First-principles data

crystal	symmetry	case	method	remark	result
CdAlSbTe	R3m	Te vacancy	r²SCAN+rVV10 with HSE06 band edges	further charges may be stable	zero phonon line (hole capture at charge -2) 1.28 eV; relaxation energy (hole capture at charge -2) 0.16 eV; mean phonon energy (hole capture at charge -2) 19 meV; lower bound on the Huang Rhys factor (hole capture at charge -2) 8.2; classical barrier to nonradiative capture (hole capture at charge -2) 1.96 eV; emission peak if radiative (hole capture at charge -2) 1.12 eV
BaSrCu2Se2F2	P4mm	Se vacancy, site 1a at 0 0 0.5	r²SCAN with HSE06 band edges	-	zero phonon line (electron capture at charge +2) 1.57 eV; relaxation energy (electron capture at charge +2) 0.64 eV; mean phonon energy (electron capture at charge +2) 14 meV; lower bound on the Huang Rhys factor (electron capture at charge +2) 45.7; classical barrier to nonradiative capture (electron capture at charge +2) 0.34 eV; emission peak if radiative (electron capture at charge +2) 0.93 eV
Ca5Si2O8(CO3)	P21/c	N at the O position, site 4e at 0.26 0.7 0.21	r²SCAN with HSE06 band edges	further charges may be stable	zero phonon line (electron capture at charge 0) 4.30 eV; relaxation energy (electron capture at charge 0) 1.51 eV; mean phonon energy (electron capture at charge 0) 86 meV; lower bound on the Huang Rhys factor (electron capture at charge 0) 17.6; emission peak if radiative (electron capture at charge 0) 2.79 eV
anatase (titanium dioxide)	-	Co in an interstitial position	DFT-HSE06	further charges may be stable	zero phonon line (hole capture at charge +2) 2.01 eV; relaxation energy (hole capture at charge +2) 1.39 eV; mean phonon energy (hole capture at charge +2) 62 meV; lower bound on the Huang Rhys factor (hole capture at charge +2) 22.4; classical barrier to nonradiative capture (hole capture at charge +2) 0.07 eV